First-principles data

1. VFr2Cl6 [I4/mmm]: HSE calculated energy band gap 2.42 eV
2. Li4C3 [C2/m]: HSE calculated energy band gap 0.94 eV
3. Li2HgGeS2Se2 [Fmm2], +2% biaxial strain in the (001) plane, other dimensions held: evGW0@r2SCAN calculated energy band gap 2.50 eV
4. ZrKO3 [C2/m]: B3PW91 calculated energy band gap 5.18 eV